formula  space group  theory  result
niobium molybdenum oxide Nb2MoO6  P21/c, no. 14  r²SCAN  cell volume (Z = 4) 414.0 Å³; volume per atom 11.50 Å³
intermetallic LiAgAl6  Fm-3m, no. 225  r²SCAN  unit-cell volume 519.7 Å³; number of atoms in the cell 32
intermetallic WCo3PtPd3  P-4m2, no. 115  EAM (force field)  cell volume 109.6 Å³; number of formula units Z 1
intermetallic Mn3Fe3PdNi  Cmme, no. 67  MACE-MPA-0 (machine-learned potential)  conventional cell volume (Z = 4) 408.4 Å³; volume per atom 12.76 Å³
Sc3AgGa12  P4/mmm  r²SCAN  conventional cell volume 273.4 Å³; number of formula units Z 1; volume per atom 17.09 Å³
SnY4La4Ge3S2  Amm2, no. 38  GGA-PBEsol  cell volume 788.8 Å³; number of formula units Z 2; volume per atom 28.17 Å³
PtCo2NiGe4  Pm  GGA-PBEsol  unit-cell volume 109.8 Å³; number of formula units Z 1
sodium manganese vanadium oxide NaMn3V4O12  Im-3, no. 204  r²SCAN  unit cell volume (40 atoms) 393.6 Å³; volume per atom 9.840 Å³
intermetallic MnIr3Al4  Pmmm, no. 47  r²SCAN  unit cell volume 107.7 Å³; number of atoms in the cell 8
aluminum bismuth sulfide AlBiS2  C2/c, no. 15  GGA-PBEsol  unit cell volume (Z = 4) 346.0 Å³; volume per atom 21.62 Å³
intermetallic Ni5Pt4  I4/mmm, no. 139  r2SCAN+rVV10  conventional cell volume (Z = 2) 229.0 Å³
Na6K3SbAs2O12  I222, no. 23  SevenNet-0 (machine-learned potential)  unit cell volume (Z = 2) 786.4 Å³
SrCuSbSe3  P21/m  r2SCAN+rVV10  volume of the unit cell (12 atoms) 303.2 Å³
CsLiBaI4  P21/m  r2SCAN+rVV10  cell volume 599.8 Å³; number of atoms in the cell 14
cubic Cs3AlF6  Fm-3m  r²SCAN  cell volume V 795.2 Å³; number of atoms in the cell 40
ordered Cd0.25Zn0.25Hg0.5Se0.25Te0.75  Cm, no. 8  Stillinger-Weber (force field)  cell volume (16 atoms) 493.5 Å³